- Y2MnRh4P3 (P-4m2): DFT (r2SCAN) unit cell volume 160.5 Å³, number of atoms in the cell 10, volume per atom 16.05 Å³